Crystal; Symmetry; Theory; Result
trigonal SrPdCr2O8; P-3; DFT (r2SCAN); "hole effective mass in the ab plane 4.9 m₀; hole effective mass along [001] 4.8 m₀"
monoclinic NaSmCoWO6; P21; r2SCAN+U; "hole effective mass at 17° from the c axis 3.0 m₀; m*h,b 7.3 m₀; hole effective mass at 17° from the normal to the bc plane 13 m₀"
monoclinic Cd2TcBr8; C2/m; r2SCAN+rVV10; "effective mass of holes at an angle of 3° to [101] 1.1 m₀; m*h,b 23 m₀; hole effective mass at 25° from the normal to the ab plane 25 m₀"
C14H14MnN10; P21/c; r2SCAN+rVV10; "m*h,b 10 m₀; hole effective mass at 21° from the normal to the ab plane 32 m₀"